Simulation summary

crystal, space group, case, method, remark, result
Co5V3, "Cmmm, no. 65", -, r²SCAN, -, states at the Fermi level 0.86 per eV per atom
"melt-quenched amorphous Si–N–O (36.4 at.% Si, 18.2 at.% N and 45.5 at.% O)", -, "In-for-Si substitution, arithmetic mean over sites", r²SCAN, the same calculation in HSE06 failed its lab check in oxides; a learned potential made the glass, transition level above valence band (0/-1) 0.57 eV; transition level above valence band (-1/-2) 4.55 eV
AsHoPt, "P6_3/mmc, no. 194", -, r²SCAN, -, electron phonon coupling lambda 0.34; three lowest branches share of lambda 34 %; superconducting temperature without 4f moments 0.00 K; superconducting temperature anisotropic without 4f moments 0.00 K; Sommerfeld coefficient with phonon enhancement 2.0 mJ/(K² mol of formula units); states of both spins at Fermi level 0.21 per eV per atom
AuMgZn2, "Pmmn, no. 59", -, r²SCAN, -, quadrupole coupling size (Zn) 3.08 MHz; highest NQR line (Zn) 0.817 MHz
Zr2AlIn, I4/mmm, -, r²SCAN, -, resistivity from phonons at 300 K (in the basal plane) 15.74 μΩ cm; resistivity from phonons at 300 K (along c) 39.19 μΩ cm; electron-phonon coupling constant λ 0.388; electrons' mean free path at 300 K 7.375 nm
WC-type MoN, "P-6m2, no. 187", "Br-for-N substitution, dopant: Br, 12.5%", BEEF-vdW, -, density of states within about 0.4 eV of the Fermi level 0.432 states/eV per atom
F6FeIn2Na, "Fm-3m, no. 225", -, HSE06, -, sizes of the largest moments within atomic spheres (Fe) 4.12 μB
AgCsO2, "Cmcm, no. 63", -, r2SCAN shifted to the HSE06 gap, -, onset of direct absorption at 1 per μm 3.19 eV; calculated onset above band gap 0.41 eV; onset of direct absorption at 10 per μm 3.91 eV; direct absorption at 589 nm 0.00 per μm; efficiency of an ideal solar cell 0.5 μm thick by direct absorption 2.5 %
CrIr2Rh3, "P2_1/m, no. 11", -, r²SCAN, -, field gradient Vzz (Cr) 1.15 ×10²¹ V/m²; field gradient's asymmetry (Cr) 0.28; quadrupole coupling size (Cr) 4.18 MHz; highest NQR line (Cr) 2.12 MHz
Ba2YOsO6, Fm-3m, -, r²SCAN, -, elastic constant (C11) 311 GPa; elastic constant (C12) 74.2 GPa; elastic constant (C44) 67.7 GPa
titanite-type CaO5Si2, -, -, r2SCAN0, -, isotropic shear modulus 82.5 GPa; isotropic Young's modulus 216 GPa; isotropic Poisson's ratio 0.312; elastic constant C11 294 GPa; elastic constant C12 97.2 GPa; elastic constant C13 102 GPa
R-3m CuCrO2(1-102) on P42/mnm MgF2(100), -, -, r2SCAN+rVV10 with HSE06 band edges, -, valence offset (film less substrate) 5.25 eV; conduction offset (film less substrate) -1.12 eV
MgPt2Cu, Cmmm, -, r²SCAN, -, absorption of a small sphere in water (400 to 700 nm) 17 μm²/μm³; absorption of a small sphere in water (700 to 1350 nm) 5.8 μm²/μm³
Al3CaNi2, "Cmcm, no. 63", -, r²SCAN, -, plasma frequency 3.92 eV; rms Fermi velocity 4.82 ×10⁵ m/s; resistivity times mean free path 16.9 ×10⁻¹⁶ Ω m²; lowest plasma frequency 3.61 eV; highest plasma frequency 4.15 eV; resistivity times mean free path along best axis 15.8 ×10⁻¹⁶ Ω m²
In4O12Sn3, "P1, no. 1", "Mg-for-In substitution, 1a site at (0.53, 0.29, 0.18)", HSE06, -, transition level above valence band (0/-1) 0.92 eV; transition level below conduction band (0/-1) 1.82 eV
PrPtSi, "P-6m2, no. 187", NSP calculation, r²SCAN, 4f levels left out, calculated band gap 0.00 eV